Computed values

| compound | symmetry | functional | mean Zn–neighbor distance (5 nearest neighbors) [Å] | mean Cd–neighbor distance (5 nearest neighbors) [Å] |
|---|---|---|---|---|
| CdZn3Ba2O6 | C2, No. 5 | r2SCAN meta-GGA | 2.096 | 2.231 |